Calculated properties

r2SCAN+rVV10 gives dilithium metasilicate in #36 a volume of the conventional unit cell (24 atoms) of 231.4 Å³ and a volume per atom of 9.640 Å³.
PET-OMat-S (machine-learned potential) predicts that ordered Hf₀.₅Zr₀.₅Se₂ in #65 has a unit cell volume of 320.4 Å³ and a number of atoms in the cell of 12.
PBE predicts that DyBi₂O₄Br in #123 has a unit cell volume of 143.4 Å³ and a number of atoms in the cell of 8.
PBEsol gives NiPO₃ in #160 a volume of the conventional unit cell (hexagonal axes, 15 atoms) of 170.5 Å³.
PBEsol gives ordered Si₀.₅Sn₀.₅ in #186 a unit cell volume (4 atoms) of 107.7 Å³.
r2SCAN gives Hf₂N₂O in #36 a unit cell volume of 401.2 Å³ and a number of formula units Z of 4.
PET-MAD-S 1.6 (machine-learned potential) gives InPS₂Se₂ in #1 a conventional cell volume of 162.2 Å³ and a number of formula units Z of 1.
PBE gives CaNiC₂ in #9 a unit cell volume of 407.7 Å³ and a number of atoms in the cell of 32.
PET-OMAD-S (machine-learned potential) predicts that Mg2Zn3S5 in I-4m2 has a cell volume V of 410.1 Å³, a number of formula units Z of 2 and a volume per atom of 20.51 Å³.
vdW-DF3-opt2 predicts that InGa₂Al₃Sb₆ in #156 has a volume of the conventional unit cell of 364.2 Å³ and a number of formula units Z of 1.
PET-OMat-S (machine-learned potential) gives MoFe₅ in #12 a conventional cell volume of 145.8 Å³, a number of atoms in the cell of 12 and a volume per atom of 12.15 Å³.
r2SCAN gives Hf₆Fe₅Cu in #71 a volume of the unit cell of 376.3 Å³ and a number of atoms in the cell of 24.
r2SCAN gives calcium tantalum oxynitride in #26 a unit cell volume of 245.4 Å³ and a number of formula units Z of 4.
WC predicts that LiBi in P4/mmm has a unit-cell volume (Z = 1) of 46.82 Å³ and a volume per atom of 23.41 Å³.
r2SCAN+rVV10 gives C2H3Cd2N3O5S in C2/c a unit cell volume of 1448 Å³, a number of atoms in the cell of 128 and a volume per atom of 11.31 Å³.
HSE06 predicts that rock-salt CaTe in Fm-3m has a unit cell volume of 260.0 Å³ and a number of atoms in the cell of 8.